Cs(H3PO4)(H2PO4) (space group P21/c) by DFT (r2SCAN) → cell volume V 801.3 Å³, number of formula units Z 4
BaCu2P2 (space group P4/nmm) by PET-OMat-S (machine-learned potential) → unit cell volume (Z = 2) 184.3 Å³
GaAl2BN4 (space group P2/m) by DFT-PBEsol → unit cell volume 65.41 Å³, number of formula units Z 1, volume per atom 8.177 Å³
Co2AlSi3 (space group P-4m2) by DFT (r2SCAN) → volume of the unit cell (6 atoms) 78.18 Å³